CaSnI (R-3m) | r²SCAN+rVV10 | nearest-neighbour Sn–Sn distance 2.88 Å | distance between the nearest calcium and iodine atoms 3.12 Å
MnCoB₂ (Pmc2₁) | r2SCAN meta-GGA | nearest-neighbour B–B distance 1.80 Å | distance between the nearest cobalt and boron atoms 2.11 Å | distance between the nearest manganese and boron atoms 2.13 Å
Al₈Ta₆O₂₇F (P1) | r2SCAN meta-GGA | distance between the nearest aluminum and oxygen atoms 1.82 Å | distance between the nearest tantalum and oxygen atoms 1.90 Å | distance between the nearest aluminum and fluorine atoms 1.96 Å
RuIrZn (I4mm) | r2SCAN meta-GGA | distance between the nearest ruthenium and iridium atoms 2.59 Å | nearest-neighbour Zn–Zn distance 2.72 Å
Fe₂Pd₅Zn (Pbam) | r2SCAN meta-GGA | distance between the nearest palladium and zinc atoms 2.56 Å | distance between the nearest iron and palladium atoms 2.63 Å
CsAcMo2O8 (P-3m1) | r2SCAN meta-GGA | distance between the nearest molybdenum and oxygen atoms 1.72 Å | distance between the nearest actinium and oxygen atoms 2.49 Å | distance between the nearest cesium and oxygen atoms 3.26 Å
LaSc₂Al (P4/mmm) | r2SCAN meta-GGA | distance between the nearest scandium and aluminum atoms 2.95 Å | nearest-neighbour La–La distance 3.38 Å
Sr₂MgAg₂ (C2/c) | r2SCAN meta-GGA | distance between the nearest magnesium and silver atoms 2.88 Å | distance between the nearest strontium and silver atoms 3.37 Å
RbSeO₃F (Pnma) | r2SCAN meta-GGA | distance between the nearest selenium and oxygen atoms 1.61 Å | distance between the nearest selenium and fluorine atoms 1.78 Å | distance between the nearest rubidium and oxygen atoms 2.93 Å
Mg₆Ir₂Pt (P-3m1) | r2SCAN meta-GGA | distance between the nearest magnesium and platinum atoms 2.54 Å | distance between the nearest magnesium and iridium atoms 2.64 Å
CaLaCu₄ (Immm) | r2SCAN meta-GGA | nearest-neighbour Cu–Cu distance 2.43 Å | distance between the nearest calcium and copper atoms 3.11 Å | distance between the nearest lanthanum and copper atoms 3.12 Å
ordered PdGe₀.₅Si₀.₅ (P2₁/m) | r2SCAN meta-GGA | distance between the nearest palladium and silicon atoms 2.42 Å | distance between the nearest palladium and germanium atoms 2.51 Å
CaTaNbIr2 (I-4m2) | r2SCAN meta-GGA | distance between the nearest niobium and iridium atoms 2.58 Å | distance between the nearest tantalum and iridium atoms 2.58 Å | distance between the nearest calcium and iridium atoms 3.40 Å
ZnIn8 (I4/mmm) | r2SCAN meta-GGA | nearest-neighbour In–In distance 3.18 Å | distance between the nearest zinc and indium atoms 3.21 Å
KCu₂F₅ (C2/c) | r2SCAN meta-GGA | distance between the nearest copper and fluorine atoms 1.86 Å | distance between the nearest potassium and fluorine atoms 2.73 Å
C₃₂H₃₆AsClNO₄Rh (P1) | r²SCAN+rVV10 | distance between the nearest hydrogen and chlorine atoms 2.25 Å
ordered AgTa₀.₅Nb₀.₅O₃ (P4/mmm) | r2SCAN meta-GGA | distance between the nearest niobium and oxygen atoms 1.98 Å | distance between the nearest tantalum and oxygen atoms 1.98 Å | distance between the nearest silver and oxygen atoms 2.79 Å
YMn₂Si (R3m) | r2SCAN meta-GGA | nearest-neighbour Mn–Mn distance 2.42 Å | distance between the nearest manganese and silicon atoms 2.47 Å | distance between the nearest yttrium and silicon atoms 3.03 Å
(H₃O)₂HfF₆ (P-3m1) | r²SCAN+rVV10 | distance between the nearest oxygen and hydrogen atoms 1.02 Å | distance between the nearest hydrogen and fluorine atoms 1.45 Å | distance between the nearest hafnium and fluorine atoms 2.00 Å
C₁₃H₁₂O₂S₂ (P2₁) | r²SCAN+rVV10 | distance between the nearest carbon and hydrogen atoms 1.08 Å | distance between the nearest carbon and oxygen atoms 1.23 Å | nearest-neighbour C–C distance 1.39 Å | distance between the nearest carbon and sulfur atoms 1.74 Å
La₄RuSe₃ (P2/c) | r²SCAN+rVV10 | distance between the nearest lanthanum and ruthenium atoms 2.73 Å | distance between the nearest lanthanum and selenium atoms 3.03 Å
Fr₂LiF₃ (C2/m) | r2SCAN meta-GGA | distance between the nearest lithium and fluorine atoms 1.87 Å | distance between the nearest francium and fluorine atoms 2.98 Å
Ag3SbBr2F6 (C2/m) | r2SCAN meta-GGA | distance between the nearest antimony and fluorine atoms 1.90 Å | distance between the nearest silver and bromine atoms 2.58 Å
NaAgHgCl₄ (Imma) | r²SCAN+rVV10 | distance between the nearest mercury and chlorine atoms 2.47 Å | distance between the nearest silver and chlorine atoms 2.63 Å | distance between the nearest sodium and chlorine atoms 2.73 Å
Ca₂AuZn₂As₃ (P6₃/mmc) | r2SCAN meta-GGA | distance between the nearest gold and arsenic atoms 2.48 Å | distance between the nearest zinc and arsenic atoms 2.57 Å | distance between the nearest calcium and arsenic atoms 3.05 Å
ScCuGa (P63/mmc) | r2SCAN meta-GGA | distance between the nearest copper and gallium atoms 2.44 Å | distance between the nearest scandium and copper atoms 2.91 Å
YIr₃Al₂ (P6/mmm) | r2SCAN meta-GGA | distance between the nearest iridium and aluminum atoms 2.49 Å | distance between the nearest yttrium and aluminum atoms 3.20 Å
LaCo₄Ga (P6/mmm) | r2SCAN meta-GGA | nearest-neighbour Co–Co distance 2.43 Å | distance between the nearest cobalt and gallium atoms 2.60 Å | distance between the nearest lanthanum and cobalt atoms 2.80 Å
BiTa₇O₁₉ (P6₃22) | r2SCAN meta-GGA | distance between the nearest tantalum and oxygen atoms 1.91 Å | distance between the nearest bismuth and oxygen atoms 2.42 Å
Ti₄VSiSb₂ (I4/mcm) | r2SCAN meta-GGA | nearest-neighbour Si–Si distance 2.53 Å | nearest-neighbour V–V distance 2.53 Å | distance between the nearest titanium and silicon atoms 2.63 Å | distance between the nearest vanadium and antimony atoms 2.68 Å
Ca₃Rh₄Ge₄ (Immm) | r2SCAN meta-GGA | distance between the nearest rhodium and germanium atoms 2.39 Å | distance between the nearest calcium and rhodium atoms 3.14 Å | distance between the nearest calcium and germanium atoms 3.18 Å
AgNbF₆ (P-31c) | r2SCAN meta-GGA | distance between the nearest niobium and fluorine atoms 1.91 Å | distance between the nearest silver and fluorine atoms 2.44 Å